compound; space group; method; result
cubic LaAcMg4; F-43m; r2SCAN; unit-cell volume (24 atoms) 706.1 Å³
tetragonal Ta4AsBr; P4mm; vdW-DF-cx; unit cell volume (6 atoms) 116.2 Å³
trigonal SnGe7Si4; P3m1; PBEsol; "volume of the unit cell 273.5 Å³; number of atoms in the cell 12; volume per atom 22.80 Å³"
orthorhombic CrAu5; Pmmm; r2SCAN+rVV10; "cell volume 101.4 Å³; number of atoms in the cell 6; volume per atom 16.90 Å³"